| Compound | Space group | Theory | Result |
|---|---|---|---|
| NbLi7O6 | R3, #146 | GW (G₀W₀@r2SCAN) | calculated smallest valence-to-conduction band separation at the same k-point 6.59 eV; Z_VBM 0.77; quasiparticle weight at the conduction band minimum 0.80; calculated band gap including spin-orbit coupling 6.36 eV; calculated spin-orbit-corrected direct band-gap energy 6.58 eV |
| Zn2Mg2CsP3 | Pmmm, #47 | hybrid DFT (HSE06) | calculated smallest valence-to-conduction band separation at the same k-point 1.81 eV; calculated band gap including spin-orbit coupling 1.79 eV |
| MoMnN2 | Pbcm, #57 | DFT (r2SCAN) | calculated smallest valence-to-conduction band separation at the same k-point 0.66 eV |
| C14H11EuN2O11 | P-1, #2 | hybrid DFT (HSE06) | calculated smallest valence-to-conduction band separation at the same k-point 2.87 eV |
| Ba3V4P6O24 | P21, #4 | r2SCAN+U | calculated smallest valence-to-conduction band separation at the same k-point 1.43 eV |
| Ba3Ge2B6O16 | P-1, #2 | hybrid DFT (HSE06) | calculated smallest valence-to-conduction band separation at the same k-point 6.41 eV; calculated band gap including spin-orbit coupling 6.30 eV |
| CaTi2SnO6 | Amm2 | hybrid DFT (HSE06) | calculated smallest valence-to-conduction band separation at the same k-point 2.89 eV |
| C10H10ClNO4 | P21/m, #11 | hybrid DFT (HSE06) | calculated smallest valence-to-conduction band separation at the same k-point 4.01 eV; calculated band gap including spin-orbit coupling 3.98 eV |
| MgFe2P2O8 | P1, #1 | hybrid DFT (HSE06) | calculated smallest valence-to-conduction band separation at the same k-point 3.39 eV |
| Al2CuBr8 | C2/m, #12 | r2SCAN+U+rVV10 | calculated smallest valence-to-conduction band separation at the same k-point 1.04 eV |
| RhCrGaO6 | P42nm, #102 | hybrid DFT (HSE06) | calculated smallest valence-to-conduction band separation at the same k-point 0.40 eV |
| SrCaTe2 | R-3m | hybrid DFT (HSE06) | calculated smallest valence-to-conduction band separation at the same k-point 3.36 eV; calculated band gap including spin-orbit coupling 2.04 eV; calculated spin-orbit-corrected direct band-gap energy 3.12 eV |
| thallium tetrafluoroaluminate | C2/c, #15 | GW (G₀W₀@r2SCAN) | calculated smallest valence-to-conduction band separation at the same k-point 7.60 eV; Z_VBM 0.82; quasiparticle weight at the conduction band minimum 0.86; calculated band gap including spin-orbit coupling 7.33 eV; calculated spin-orbit-corrected direct band-gap energy 7.34 eV |
| CdCl6 | P-1, #2 | hybrid DFT (HSE06) | calculated smallest valence-to-conduction band separation at the same k-point 3.82 eV; calculated band gap including spin-orbit coupling 3.77 eV |
| C8H12Cl2O4 | P21/c, #14 | hybrid DFT (HSE06) | calculated smallest valence-to-conduction band separation at the same k-point 7.02 eV; calculated band gap including spin-orbit coupling 7.00 eV |
| monoclinic rubidium dihydrogen orthophosphate | P21/m, #11 | DFT (r2SCAN) | calculated smallest valence-to-conduction band separation at the same k-point 6.10 eV |